First-principles data

InMgZr6 (P4/mmm, no. 123); r2SCAN meta-GGA; bulk modulus B0 90 GPa
In2S5 (Cc, no. 9); r2SCAN + spin-orbit coupling; intrinsic thermopower along the most conductive direction at 900 K -577 μV/K; Seebeck coefficient α without doping (second most conductive axis, T = 900 K) -738 μV/K; intrinsic Seebeck coefficient along the least conductive principal axis at 900 K -467 μV/K
BaF6MgV (Cccm, no. 66); r2SCAN+U; maximum local magnetic moment 2.22 μB; magnetisation μ0M 0.00 T; energy of the lowest non-ferromagnetic order relative to the ferromagnetic state -56 meV per magnetic atom
MoSe6W2 (P-6m2, no. 187), +1.5% equibiaxial strain in (0001); GFN1-xTB (tight binding) (remark: doubtful: it relaxed to a cell whose proportions differ from the given one's by over 8%); atomic volume 20 A^3/atom
CuGeP2 (I-42d, no. 122); r2SCAN meta-GGA; lowest Γ-point phonon frequency excluding acoustic modes (imaginary reported as negative) 107.1 cm⁻¹
Cs5KO7Ti2 (P-1, no. 2); r2SCAN meta-GGA; formation energy per atom -2.4 eV atom⁻¹
In2SnTe (I-42d, no. 122), free carriers (electrons); r2SCAN + spin-orbit coupling (remark: The undoped crystal's own electrons and holes change the coefficient by 10 μV/K or more up to 10¹⁸ per cm³ at 600 K and up to 10¹⁹ at 900 K, and the second set's often at heavier doping and lower temperature too. Those values hang on the gap, and on giving electrons and holes the same relaxation time. r2SCAN usually makes a gap too narrow. HSE06 gives these bands a gap of 0.19 eV); thermopower at room temperature for a doping level of 1e+18 cm⁻³ -65 μV/K; thermopower at room temperature for a doping level of 1e+19 cm⁻³ -34 μV/K
C11b PdZr2; optB86b-vdW; lowest Γ-point phonon frequency excluding acoustic modes (imaginary reported as negative) 121.2 cm⁻¹
Al2CuMo (P4/mmm, no. 123), -1.2% equibiaxial strain in (100); DFT-LDA; density of states N(E) averaged over approximately EF ± 0.2 eV 0.625 states/eV per atom; average Fermi velocity 3.372 10⁵ m/s; energy relative to the unstrained structure 2.778 meV atom⁻¹; mean in-plane stress σ∥ (positive = tensile) -2.820 GPa
CaAu2ZnAl2 (P-3m1); r2SCAN meta-GGA; plasma energy 6.27 eV; rms electron group velocity at EF 10.3 ×10⁵ m/s; bulk resistivity × electron mean free path 13.6 ×10⁻¹⁶ Ω m²; ωp,min 2.99 eV; plasma frequency along the direction where it is highest 7.38 eV; ρ0λ along the best axis 10.2 ×10⁻¹⁶ Ω m²
AlFe5GeSi3 (R3m, no. 160); r2SCAN meta-GGA; bulk modulus B0 248 GPa
In2Rh2Sn (P-3m1, no. 164), +1.5% equibiaxial strain in (0001); r2SCAN meta-GGA; atomic volume 19 A^3/atom
AuOSeY (P4/nmm, no. 129); r2SCAN meta-GGA; hole effective mass in the ab plane 0.57 m₀; effective mass of holes in the c direction 1.4 m₀
BaBrHS (P63mc, no. 186), at the lattice parameters of BaHSI; r2SCAN meta-GGA; lowest Γ-point phonon frequency excluding acoustic modes (imaginary reported as negative) 21.95 cm⁻¹; ⟨ε∞⟩ 2.826; polarization-averaged long-wavelength refractive index 1.681; birefringence (ne − no) -0.092
RbMg2PuCl8 (P-1); r2SCAN+rVV10; hull distance 105 meV atom⁻¹; cohesive energy (E_coh) 3.81 eV atom⁻¹; crystal density 3.25 g/cm³; formation energy with SOC -2.243 eV atom⁻¹
La2O5Pd2 (P42/m, no. 84), fluorine-for-oxygen substitution (F(O)), lattice site 2e (0, 0, 0.25), growth environment where the defect forms most readily; r2SCAN with HSE06 band edges (remark: further charges may be stable); defect formation energy E^f for a mid-gap Fermi level 0.57 eV
Pt2ReTi3 (P4/mmm, no. 123); DFT-LDA; formation energy per atom -0.8 eV atom⁻¹
Br2Sr2Te (R-3m, no. 166), 2D sheet, 1L; rVV10; cleavage energy 0.2 J/m²
zirconium triselenide (P21/m, no. 11), phosphorus-for-selenium substitution (P(Se)), lattice site 2e (0.04, 0.25, 0.83), growth environment where the defect forms most readily; r2SCAN+rVV10 with HSE06 band edges; formation energy (charge +1, Fermi level at VBM) 1.30 eV; formation energy (charge 0, Fermi level at VBM) 1.25 eV; formation energy (charge -1, Fermi level at VBM) 1.69 eV
B-type gadolinium pyrosilicate(010) surface, outermost layer O (out of 3 O), subsurface O, 2 O (out of 3 O) and Si; r2SCAN meta-GGA; theoretical band gap at the surface 3.84 eV
ordered BaZr0.5Ti0.5O3 (Fm-3m, no. 225); r2SCAN meta-GGA; directionally averaged linear thermal expansion coefficient αL at 100 K 6.6 ppm/K; directionally averaged linear thermal expansion coefficient αL at 200 K 9.8 ppm/K; directionally averaged linear thermal expansion coefficient αL at room temperature 11.2 ppm/K; directionally averaged linear thermal expansion coefficient αL at 400 K 11.8 ppm/K; directionally averaged linear thermal expansion coefficient αL at 500 K 12.2 ppm/K; directionally averaged linear thermal expansion coefficient αL at 700 K 12.5 ppm/K
LiBa2CuO4 (P4/mmm); MACE-MPA-0 (machine-learned potential); lowest Γ-point phonon frequency excluding acoustic modes (imaginary reported as negative) 43.19 cm⁻¹
CsGaH3 (P-1); r2SCAN meta-GGA; energy separation between the two highest valence bands 1.30 eV
Br8In3Na3Pb (R-3m, no. 166); r2SCAN+rVV10; hull distance 53 meV atom⁻¹; cohesive energy (E_coh) 2.93 eV atom⁻¹; crystal density 4.32 g/cm³; formation energy with SOC -1.153 eV atom⁻¹
Ga2InS3Sc6 (C2/m, no. 12); MACE-MPA-0 (machine-learned potential); lowest Γ-point phonon frequency excluding acoustic modes (imaginary reported as negative) 75.85 cm⁻¹
Ac2Cs2PaSe6 (C2/m, no. 12); r2SCAN+rVV10; Pa local moment 0.97 μB
C15 Rh2Yb(311) surface, outermost layer Rh, subsurface Yb and, on the other side, outermost layer Yb, subsurface 3 Rh; r2SCAN meta-GGA; mean specific surface energy 1.85 J/m²; average of the principal surface stresses (mean of both faces, tension positive) 2.1 N/m
KScS2 (R-3m); HSE06 with spin-orbit coupling where it matters, at 300 K; density of states effective mass of holes calculated with the HSE06 hybrid functional 0.92 m₀
Th2Y(11-20) surface (P6/mmm, no. 191); r2SCAN meta-GGA; specific surface energy 1.2 J/m²
Ca2O7Ru2 (Fd-3m, no. 227), rhenium-for-ruthenium substitution (Re(Ru)), site fraction 1/8; HSE12s (remark: doubtful: the cell isn't fully relaxed); density of states N(E) averaged over approximately EF ± 0.4 eV 0.024 states/eV per atom; spin polarization near the Fermi level 4.68 %; total spin magnetic moment of the cell 5 μB; largest atomic spin magnetic moment 1.872 μB
Ta2O5 (I41/amd); r2SCAN+U+rVV10; crystal density 7.63 g/cm³ [measured: Ta2O5 (β, orthorhombic): density 8.18 g/cm³]
Ga5InSc6 (Immm, no. 71); r2SCAN meta-GGA; In-site Vzz -0.83 ×10²¹ V/m²; In-site field-gradient asymmetry parameter 0.69; magnitude of the In quadrupole coupling constant 15.5 MHz; highest NQR transition frequency for In 2.49 MHz